When triclinic C9H5N3S in P-1, #2 is calculated with r2SCAN+rVV10, the average Bader charge of C is 0.18 e, the average Bader charge of H is 0.12 e, the average Bader charge of N is -0.84 e and the average Bader charge of S is 0.28 e.
When tetragonal CdZnGe2As4 in I-4, #82 is calculated with HSE06, the calculated energy gap is 0.68 eV.
We ran r2SCAN+U on β-NiB4O7(110) surface and found that its surface ionization potential (IP) is 7.40 eV.
We ran HSE06 on the Vac_Ag^× defect in cubic Ag4BiSb in F-43m, #216 (24-atom cell) and found that its density of states within about 0.4 eV of the Fermi energy is 0.352 states/eV per atom.
We ran a dielectric-dependent hybrid with spin–orbit coupling on an Ag0.5K0.5TaO3/Ba0.5Pb0.5Zr0.5Ge0.5O3 heterostructure on a (001) PbSn0.75Ti0.25O3 substrate (remark: this method failed a lab check: barrier for electrons) and found that its CBO (Ba0.5Pb0.5Zr0.5Ge0.5O3 − Ag0.5K0.5TaO3) is 1.139 eV.
When monoclinic YBi3S6 in P21/m, #11 is calculated with r2SCAN+rVV10 shifted to the HSE06 gap, the calculated absorption onset relative to the band gap is 0.36 eV, the direct absorption onset at α = 10 μm⁻¹ is 2.71 eV, the 589 nm absorption coefficient due to k-conserving transitions is 0.58 per μm and the ideal solar cell efficiency for a 0.5 μm thick absorber with direct absorption only is 16.1 %.
We ran r2SCAN on tetragonal La2VZnN in P4/mmm, #123 and found that its L* (CIELAB colour) is 78, its a* coordinate in CIELAB color space is 0.00, its yellowness (b*) is -4 and its chroma (C*ab) is 4.
When triclinic Ag15MgCd8AlGe7Se32(10-1) surface in P1, #1 is calculated with r2SCAN, the surface energy σ is 0.34 J/m^2.
When Dy(10-11) (P63/mmc) grown on CaGa2As2(11-20) (R-3m) is calculated with r2SCAN+rVV10 (remark: this method failed a lab check: work of separation), the work of separation per unit area is 2.24 J/m^2.
We ran r2SCAN+rVV10 on monoclinic MnSb2S4 in C2/m, #12 and found that its me* is 0.40 m_0.
When orthorhombic LaCuSnS3 in Pnma, #62 is calculated with r2SCAN, the energy above the hull (EAH) is 59 meV atom⁻¹, the atomization energy per atom is 4.57 eV atom⁻¹, the density is 5.21 g/cc and the formation energy E_f calculated with spin–orbit coupling (SOC) is -1.240 eV atom⁻¹.
We ran r2SCAN on CaVO2(PO4) in P21/c and found that its effective electron mass at 16° to the [10−1] direction is 16 m_0, its electron m* (∥ b) is 16 m_0 and its effective electron mass at 9° to the [101] direction is 31 m_0.
When tetragonal Bi2OSe2 in P4/nmm, #129 is calculated with r2SCAN shifted to the HSE06 gap with spin–orbit coupling, the calculated absorption onset relative to the band gap is 0.00 eV, the 589 nm absorption coefficient due to k-conserving transitions is 52 per μm and the ideal solar cell efficiency for a 0.5 μm thick absorber with direct absorption only is 15.0 %.
When the (001) surface of Li2U3O7(PO4)2 in I41/amd (ending in UO2 over 2 O, from the bulk band edges) is calculated with r2SCAN, the surface electron affinity is 4.28 eV.
We ran r2SCAN+rVV10 on triclinic C16H12Cl3NO4 in P1, #1 and found that its formation energy per atom is -0.18 eV atom⁻¹.
When hexagonal DyFe6GaGe5 in P-6m2, #187 is calculated with r2SCAN, the G is 85 GPa and the Young's modulus is 209 GPa.